| crystal | symmetry | system | method | result |
|---|---|---|---|---|
| SrClBr | R-3m, no. 166 | (11-20)-plane biaxial strain: -1% | PBEsol | lowest zone-center optical phonon frequency (negative if imaginary) 59.18 cm⁻¹; direction-averaged optical dielectric constant 3.239; mean long-wavelength refractive index 1.800 |
| L12 Rh3Nb | - | (110)-plane biaxial strain: +1.5% | HSE12 | lowest zone-center optical phonon frequency (negative if imaginary) 128.4 cm⁻¹ |